NaInI4 (I-4); PBE; unit cell volume (12 atoms): 652.3 Å³; volume per atom: 54.36 Å³
K2TlFe3O6 (C2); r²SCAN; unit cell volume: 384.5 Å³; number of formula units Z: 2